Ir3MoRu3Ti in P4mm / mBEEF / volume of the conventional unit cell: 110.6 Å³ / number of formula units Z: 1